At the DFT (PBEsol) level, GaSc3 (space group P6_3/mmc, no. 194) shows a conventional cell volume of 161.9 Å³, a number of atoms in the cell of 8 and a volume per atom of 20.23 Å³.
According to r2SCAN meta-GGA, Ba3MoN3 (space group P6_3/m, no. 176) has a conventional cell volume of 344.0 Å³ and a number of atoms in the cell of 14.
At the r2SCAN+rVV10 level, GePdS2Te (space group C2/m, no. 12) shows a conventional cell volume of 484.3 Å³, a number of atoms in the cell of 20 and a volume per atom of 24.22 Å³.
According to r2SCAN meta-GGA, Ti3Ru4Ge (space group Pmmm) has a conventional cell volume of 113.1 Å³ and a number of atoms in the cell of 8.
According to r2SCAN meta-GGA, RhTa5 (space group C2/m, no. 12) has a conventional cell volume (12 atoms) of 206.4 Å³ and a volume per atom of 17.20 Å³.
At the CHGNet 0.3.0 (machine-learned potential) level, half-Heusler ScPtSb (space group F-43m) shows a conventional cell volume (Z = 4) of 263.4 Å³ and a volume per atom of 21.95 Å³.
According to r2SCAN+U+rVV10, Co(H2PO2)Cl·H2O (space group Pbca, no. 61) has a conventional cell volume of 893.6 Å³ and a number of formula units Z of 8.
At the r2SCAN+D3(BJ) level, Sb2Se2Te (space group R-3m) shows a conventional cell volume (hexagonal axes) of 431.1 Å³, a number of atoms in the cell of 15 and a volume per atom of 28.74 Å³.
At the r2SCAN meta-GGA level, AlGaZnO4 (space group R3m) shows a conventional cell volume (hexagonal axes) of 215.7 Å³ and a number of atoms in the cell of 21.
At the r2SCAN+rVV10 level, In23MoAs8Te24 (space group Cm) shows a conventional cell volume (Z = 2) of 3748 Å³.
At the PET-MAD-S 1.6 (machine-learned potential) level, AuCa6CuPt (space group P312, no. 149) shows a conventional cell volume (Z = 1) of 296.4 Å³.
At the r2SCAN+rVV10 level, I2Lu2S (space group R-3m, no. 166) shows a conventional cell volume (hexagonal axes, Z = 3) of 416.4 Å³ and a volume per atom of 27.76 Å³.